Calculated properties

We ran r2SCAN shifted to the HSE06 gap on hexagonal Zn3LuP3 (#194) and found that its theoretical E_onset − E_g is 1.34 eV, its E_onset (direct absorption, α = 10/μm) is 2.54 eV, its direct contribution to the absorption coefficient at 589 nm is 0.00 per μm and its ideal PCE at 0.5 μm absorber thickness (direct transitions only) is 5.3 %.

We ran r2SCAN shifted to the HSE06 gap on LiAcMn2H8 (R-3) and found that its theoretical E_onset − E_g is 0.02 eV, its E_onset (direct absorption, α = 10/μm) is 2.83 eV, its direct contribution to the absorption coefficient at 589 nm is 0.00 per μm and its ideal PCE at 0.5 μm absorber thickness (direct transitions only) is 15.3 %.

We ran r2SCAN+rVV10 shifted to the HSE06 gap on monoclinic OsK2Br4Cl2 (#12) and found that its theoretical E_onset − E_g is 1.12 eV, its E_onset (direct absorption, α = 10/μm) is 2.68 eV, its direct contribution to the absorption coefficient at 589 nm is 0.31 per μm and its ideal PCE at 0.5 μm absorber thickness (direct transitions only) is 11.4 %.

We ran r2SCAN shifted to the HSE06 gap on Ba2Zn2AsPO (Cm) and found that its theoretical E_onset − E_g is 0.49 eV, its E_onset (direct absorption, α = 10/μm) is 2.72 eV, its direct contribution to the absorption coefficient at 589 nm is 1.7 per μm and its ideal PCE at 0.5 μm absorber thickness (direct transitions only) is 18.7 %.

When triclinic TiMn7Ca6Sr2O24 (#1) is calculated with r2SCAN+U shifted to the HSE06 gap, the theoretical E_onset − E_g is 0.27 eV, the E_onset (direct absorption, α = 10/μm) is 2.48 eV, the direct contribution to the absorption coefficient at 589 nm is 1.2 per μm and the ideal PCE at 0.5 μm absorber thickness (direct transitions only) is 18.3 %.

We ran r2SCAN+rVV10 shifted to the HSE06 gap on monoclinic RuLiCl6 (#12) and found that its theoretical E_onset − E_g is 0.08 eV, its E_onset (direct absorption, α = 10/μm) is 1.94 eV, its direct contribution to the absorption coefficient at 589 nm is 36 per μm and its ideal PCE at 0.5 μm absorber thickness (direct transitions only) is 27.5 %.

When orthorhombic PbCsCl5 (#71) is calculated with r2SCAN+rVV10 shifted to the HSE06 gap, the theoretical E_onset − E_g is 0.31 eV, the E_onset (direct absorption, α = 10/μm) is 2.73 eV, the direct contribution to the absorption coefficient at 589 nm is 0.00 per μm and the ideal PCE at 0.5 μm absorber thickness (direct transitions only) is 11.2 %.

We ran r2SCAN+rVV10 shifted to the HSE06 gap on tetragonal CeNaSe4 (#125) and found that its theoretical E_onset − E_g is 0.70 eV, its E_onset (direct absorption, α = 10/μm) is 2.15 eV, its direct contribution to the absorption coefficient at 589 nm is 0.00 per μm and its ideal PCE at 0.5 μm absorber thickness (direct transitions only) is 11.7 %.

We ran r2SCAN+rVV10 shifted to the HSE06 gap on hexagonal VS2 (vanadium(IV) sulfide) (#187) and found that its theoretical E_onset − E_g is 0.02 eV, its E_onset (direct absorption, α = 10/μm) is 1.46 eV, its direct contribution to the absorption coefficient at 589 nm is 22 per μm and its ideal PCE at 0.5 μm absorber thickness (direct transitions only) is 30.2 %.

When hexagonal MoCr2Ba3O9 (#194) is calculated with r2SCAN+U shifted to the HSE06 gap, the theoretical E_onset − E_g is 0.13 eV, the E_onset (direct absorption, α = 10/μm) is 2.77 eV, the direct contribution to the absorption coefficient at 589 nm is 0.00 per μm and the ideal PCE at 0.5 μm absorber thickness (direct transitions only) is 9.8 %.

We ran r2SCAN+rVV10 shifted to the HSE06 gap on monoclinic As2S3 (diarsenic trisulfide) (#12) and found that its theoretical E_onset − E_g is 0.20 eV, its E_onset (direct absorption, α = 10/μm) is 2.06 eV, its direct contribution to the absorption coefficient at 589 nm is 11 per μm and its ideal PCE at 0.5 μm absorber thickness (direct transitions only) is 25.8 %.

When triclinic CoTlCl4 (#2) is calculated with r2SCAN+U+rVV10 shifted to the HSE06 gap, the theoretical E_onset − E_g is 0.03 eV, the E_onset (direct absorption, α = 10/μm) is 2.03 eV, the direct contribution to the absorption coefficient at 589 nm is 16 per μm and the ideal PCE at 0.5 μm absorber thickness (direct transitions only) is 25.3 %.

When trigonal PtFeAcO6 (#149) is calculated with r2SCAN+U shifted to the HSE06 gap, the theoretical E_onset − E_g is 0.02 eV, the E_onset (direct absorption, α = 10/μm) is 1.88 eV, the direct contribution to the absorption coefficient at 589 nm is 32 per μm and the ideal PCE at 0.5 μm absorber thickness (direct transitions only) is 28.4 %.

When tetragonal PdRb2Se16 (#117) is calculated with r2SCAN+rVV10 shifted to the HSE06 gap, the theoretical E_onset − E_g is 0.25 eV, the E_onset (direct absorption, α = 10/μm) is 2.03 eV, the direct contribution to the absorption coefficient at 589 nm is 15 per μm and the ideal PCE at 0.5 μm absorber thickness (direct transitions only) is 22.5 %.

We ran r2SCAN+rVV10 shifted to the HSE06 gap on Tl2Ag2HfSe4 (C2/m) and found that its theoretical E_onset − E_g is 0.23 eV, its E_onset (direct absorption, α = 10/μm) is 2.20 eV, its direct contribution to the absorption coefficient at 589 nm is 5.7 per μm and its ideal PCE at 0.5 μm absorber thickness (direct transitions only) is 24.3 %.

We ran r2SCAN+U shifted to the HSE06 gap on triclinic Mo2MgAg4Te8O24 (#1) and found that its theoretical E_onset − E_g is 0.54 eV, its E_onset (direct absorption, α = 10/μm) is 3.83 eV, its direct contribution to the absorption coefficient at 589 nm is 0.00 per μm and its ideal PCE at 0.5 μm absorber thickness (direct transitions only) is 6.5 %.

When monoclinic NbTiO4 (#8) is calculated with r2SCAN+U shifted to the HSE06 gap, the theoretical E_onset − E_g is 0.08 eV, the E_onset (direct absorption, α = 10/μm) is 1.43 eV, the direct contribution to the absorption coefficient at 589 nm is 17 per μm and the ideal PCE at 0.5 μm absorber thickness (direct transitions only) is 24.6 %.

We ran r2SCAN shifted to the HSE06 gap on K2Li4SbP (Pmm2) and found that its theoretical E_onset − E_g is 0.76 eV, its E_onset (direct absorption, α = 10/μm) is 2.69 eV, its direct contribution to the absorption coefficient at 589 nm is 1.1 per μm and its ideal PCE at 0.5 μm absorber thickness (direct transitions only) is 17.7 %.

We ran r2SCAN+rVV10 shifted to the HSE06 gap on Ba5GeSb2 (Pnma) and found that its theoretical E_onset − E_g is 0.06 eV, its E_onset (direct absorption, α = 10/μm) is 1.27 eV, its direct contribution to the absorption coefficient at 589 nm is 42 per μm and its ideal PCE at 0.5 μm absorber thickness (direct transitions only) is 27.5 %.

When NaMnPaN3 (C2/m) is calculated with r2SCAN shifted to the HSE06 gap, the theoretical E_onset − E_g is 0.13 eV, the E_onset (direct absorption, α = 10/μm) is 2.50 eV, the direct contribution to the absorption coefficient at 589 nm is 5.5 per μm and the ideal PCE at 0.5 μm absorber thickness (direct transitions only) is 27.0 %.

When tetragonal VNbCu6Se8 (#111) is calculated with r2SCAN shifted to the HSE06 gap, the theoretical E_onset − E_g is 0.48 eV, the E_onset (direct absorption, α = 10/μm) is 2.44 eV, the direct contribution to the absorption coefficient at 589 nm is 0.00 per μm and the ideal PCE at 0.5 μm absorber thickness (direct transitions only) is 13.0 %.

When monoclinic CuAgSrSe2 (#12) is calculated with r2SCAN shifted to the HSE06 gap, the theoretical E_onset − E_g is 0.07 eV, the E_onset (direct absorption, α = 10/μm) is 2.73 eV, the direct contribution to the absorption coefficient at 589 nm is 5.0 per μm and the ideal PCE at 0.5 μm absorber thickness (direct transitions only) is 30.4 %.

We ran r2SCAN shifted to the HSE06 gap on triclinic MgCuAg2Cl6 (#1) and found that its theoretical E_onset − E_g is 0.05 eV, its E_onset (direct absorption, α = 10/μm) is 2.00 eV, its direct contribution to the absorption coefficient at 589 nm is 28 per μm and its ideal PCE at 0.5 μm absorber thickness (direct transitions only) is 22.3 %.

When monoclinic CaCmV2O6 (#7) is calculated with r2SCAN+U shifted to the HSE06 gap, the theoretical E_onset − E_g is 0.15 eV, the E_onset (direct absorption, α = 10/μm) is 1.90 eV, the direct contribution to the absorption coefficient at 589 nm is 53 per μm and the ideal PCE at 0.5 μm absorber thickness (direct transitions only) is 23.1 %.

When Li2YNpTe4 (P2/m) is calculated with r2SCAN+rVV10 shifted to the HSE06 gap, the theoretical E_onset − E_g is 0.04 eV, the E_onset (direct absorption, α = 10/μm) is 2.07 eV, the direct contribution to the absorption coefficient at 589 nm is 12 per μm and the ideal PCE at 0.5 μm absorber thickness (direct transitions only) is 30.8 %.

When thallium nickelate perovskite (#14) is calculated with r2SCAN+U shifted to the HSE06 gap, the theoretical E_onset − E_g is 0.43 eV, the E_onset (direct absorption, α = 10/μm) is 1.68 eV, the direct contribution to the absorption coefficient at 589 nm is 37 per μm and the ideal PCE at 0.5 μm absorber thickness (direct transitions only) is 21.6 %.

We ran r2SCAN+rVV10 shifted to the HSE06 gap on monoclinic BiAgBaTe3 (#11) and found that its theoretical E_onset − E_g is 0.61 eV, its E_onset (direct absorption, α = 10/μm) is 2.29 eV, its direct contribution to the absorption coefficient at 589 nm is 3.6 per μm and its ideal PCE at 0.5 μm absorber thickness (direct transitions only) is 18.1 %.

When triclinic C40H28CuN2O6 (#2) is calculated with r2SCAN+rVV10 shifted to the HSE06 gap, the theoretical E_onset − E_g is 0.25 eV, the E_onset (direct absorption, α = 10/μm) is 2.70 eV, the direct contribution to the absorption coefficient at 589 nm is 0.00 per μm and the ideal PCE at 0.5 μm absorber thickness (direct transitions only) is 11.8 %.

We ran r2SCAN+U shifted to the HSE06 gap on MgV2O2(BO3) (Pbam) and found that its theoretical E_onset − E_g is 0.05 eV, its E_onset (direct absorption, α = 10/μm) is 1.31 eV, its direct contribution to the absorption coefficient at 589 nm is 9.0 per μm and its ideal PCE at 0.5 μm absorber thickness (direct transitions only) is 27.1 %.

When rhombohedral CeNaON (#166) is calculated with r2SCAN shifted to the HSE06 gap, the theoretical E_onset − E_g is 0.07 eV, the E_onset (direct absorption, α = 10/μm) is 2.43 eV, the direct contribution to the absorption coefficient at 589 nm is 0.00 per μm and the ideal PCE at 0.5 μm absorber thickness (direct transitions only) is 15.2 %.

We ran r2SCAN shifted to the HSE06 gap + spin-orbit coupling on NaYAt4 (P2/m) and found that its theoretical E_onset − E_g is 0.17 eV, its E_onset (direct absorption, α = 10/μm) is 3.19 eV, its direct contribution to the absorption coefficient at 589 nm is 1.2 per μm and its ideal PCE at 0.5 μm absorber thickness (direct transitions only) is 17.1 %.

We ran r2SCAN+rVV10 shifted to the HSE06 gap on Cs2KGaP2 (Ibam) and found that its theoretical E_onset − E_g is 0.25 eV, its E_onset (direct absorption, α = 10/μm) is 2.51 eV, its direct contribution to the absorption coefficient at 589 nm is 1.9 per μm and its ideal PCE at 0.5 μm absorber thickness (direct transitions only) is 18.6 %.